Calculated properties

DFT (r2SCAN) run on LaTa4O12 (space group Im-3m) finished: electrons per atom (filled shells, La 5d) = 1.0, band centre from the Fermi level (filled shells, La 5d) = -2.97 eV, electrons per atom (filled shells, La 4f) = 0.2, band centre from the Fermi level (filled shells, La 4f) = -1.76 eV, electrons per atom (filled shells, Ta 5d) = 2.2, band centre from the Fermi level (filled shells, Ta 5d) = -3.80 eV
DFT (r2SCAN) run on La₂GaGe (space group Amm2) finished: electrons per atom (filled shells, La 5d) = 2.1, band centre from the Fermi level (filled shells, La 5d) = -1.62 eV, electrons per atom (filled shells, La 4f) = 0.1, band centre from the Fermi level (filled shells, La 4f) = -1.29 eV, electrons per atom (filled shells, Ga 4s) = 1.1, band centre from the Fermi level (filled shells, Ga 4s) = -5.91 eV
DFT (r2SCAN) run on ScMg₅Ag₄ (space group P4/mmm) finished: electrons per atom (filled shells, Sc 3d) = 2.1, band centre from the Fermi level (filled shells, Sc 3d) = -0.82 eV, electrons per atom (filled shells, Ag 4d) = 9.9, band centre from the Fermi level (filled shells, Ag 4d) = -5.36 eV
DFT (r2SCAN) run on KHo(SO₄)₂·H₂O (space group P2₁/c) finished: electrons per atom (filled shells, K 3p) = 6.0, band centre from the valence band top (filled shells, K 3p) = -10.83 eV, electrons per atom (filled shells, Ho 5d) = 1.2, band centre from the valence band top (filled shells, Ho 5d) = -4.12 eV, electrons per atom (filled shells, H 1s) = 0.3, band centre from the valence band top (filled shells, H 1s) = -6.85 eV
DFT (r2SCAN) run on Ni₄InSe₈ (space group F4̄3m) finished: electrons per atom (filled shells, Ni 3d) = 8.6, band centre from the Fermi level (filled shells, Ni 3d) = -2.79 eV, electrons per atom (filled shells, In 5s) = 1.0, band centre from the Fermi level (filled shells, In 5s) = -7.01 eV, electrons per atom (filled shells, In 5p) = 1.6, electrons per atom (filled shells, Se 4p) = 4.5
DFT (r2SCAN) run on Hf2Ni2InBi (space group I-42d) finished: electrons per atom (filled shells, Hf 5d) = 3.0, band centre from the valence band top (filled shells, Hf 5d) = -2.18 eV, electrons per atom (filled shells, Ni 3d) = 8.8, band centre from the valence band top (filled shells, Ni 3d) = -2.17 eV, electrons per atom (filled shells, In 5s) = 1.2, band centre from the valence band top (filled shells, In 5s) = -6.09 eV
DFT (r2SCAN) run on La₂Ag₃Zn₄Al (space group P4̄m2) finished: electrons per atom (filled shells, Zn 3d) = 10, band centre from the Fermi level (filled shells, Zn 3d) = -7.41 eV, electrons per atom (filled shells, Al 3p) = 2.9, band centre from the Fermi level (filled shells, Al 3p) = -2.42 eV
r²SCAN+U run on Ac2CuPdO6 (space group P21/c) finished: electrons per atom (filled shells, Ac 5f) = 0.4, band centre from the valence band top (filled shells, Ac 5f) = -2.50 eV, electrons per atom (filled shells, O 2p) = 4.8, band centre from the valence band top (filled shells, O 2p) = -2.38 eV
DFT (r2SCAN) run on Mo₂Co₃Rh₃ (space group Pm) finished: electrons per atom (filled shells, Mo 4d) = 5.2, band centre from the Fermi level (filled shells, Mo 4d) = -3.25 eV, electrons per atom (filled shells, Co 3d) = 7.7, band centre from the Fermi level (filled shells, Co 3d) = -2.45 eV, electrons per atom (filled shells, Rh 4d) = 8.2, band centre from the Fermi level (filled shells, Rh 4d) = -3.41 eV
DFT (r2SCAN) run on LaMg₃Co₈ (space group R3m) finished: electrons per atom (filled shells, La 5d) = 3.1, band centre from the Fermi level (filled shells, La 5d) = -2.59 eV, electrons per atom (filled shells, La 4f) = 0.3, band centre from the Fermi level (filled shells, La 4f) = -1.62 eV, electrons per atom (filled shells, Co 3d) = 7.8, band centre from the Fermi level (filled shells, Co 3d) = -2.47 eV
r²SCAN+U+rVV10 run on Tl2Ni(H2P2O7)2·2H2O (space group P-1) finished: electrons per atom (filled shells, H 1s) = 0.4, band centre from the valence band top (filled shells, H 1s) = -7.41 eV, electrons per atom (filled shells, P 3p) = 1.1, band centre from the valence band top (filled shells, P 3p) = -5.76 eV, electrons per atom (filled shells, O 2p) = 5.0, band centre from the valence band top (filled shells, O 2p) = -3.44 eV
DFT (r2SCAN) run on CuHfTiS4 (space group Imma) finished: electrons per atom (filled shells, Cu 3d) = 9.7, band centre from the Fermi level (filled shells, Cu 3d) = -2.56 eV, electrons per atom (filled shells, Hf 5d) = 2.7, electrons per atom (filled shells, Ti 3d) = 2.7, band centre from the Fermi level (filled shells, Ti 3d) = -3.05 eV, electrons per atom (filled shells, S 3p) = 4.7
DFT (r2SCAN) run on Sc3Ru3GeSi2 (space group P-62m) finished: electrons per atom (filled shells, Sc 3d) = 1.9, band centre from the Fermi level (filled shells, Sc 3d) = -2.31 eV, electrons per atom (filled shells, Ru 4d) = 7.4, band centre from the Fermi level (filled shells, Ru 4d) = -2.52 eV, electrons per atom (filled shells, Ge 4s) = 1.3, band centre from the Fermi level (filled shells, Ge 4s) = -9.98 eV
DFT (r2SCAN) run on NaSrCrH₆ (space group F4̄3m) finished: electrons per atom (filled shells, Cr 3d) = 4.9, band centre from the valence band top (filled shells, Cr 3d) = -0.68 eV, electrons per atom (filled shells, H 1s) = 1.4, band centre from the valence band top (filled shells, H 1s) = -1.67 eV
DFT (r2SCAN) run on IrAsP (space group P2₁/c) finished: electrons per atom (filled shells, Ir 5d) = 7.8, band centre from the valence band top (filled shells, Ir 5d) = -3.55 eV, electrons per atom (filled shells, As 4s) = 1.6, band centre from the valence band top (filled shells, As 4s) = -11.54 eV, electrons per atom (filled shells, As 4p) = 3.3, band centre from the valence band top (filled shells, As 4p) = -4.16 eV
DFT (r2SCAN) run on Sr₃Pd₇Cu₂ (space group R3̄m) finished: electrons per atom (filled shells, Pd 4d) = 9.5, band centre from the Fermi level (filled shells, Pd 4d) = -2.59 eV, electrons per atom (filled shells, Cu 3d) = 9.8, band centre from the Fermi level (filled shells, Cu 3d) = -2.31 eV